Calculations on the (10-10) surface of Rb2NaRhCl6 in P-3m1 (12.0 Å film) with mBEEF yield a conduction band minimum below the vacuum level of 3.4 eV.

With r2SCAN meta-GGA, we obtain for YRuGe in I4/mmm an average Bader charge of Y of 1.65 e, an average Bader charge of Ru of -0.73 e and an average Bader charge of Ge of -0.92 e.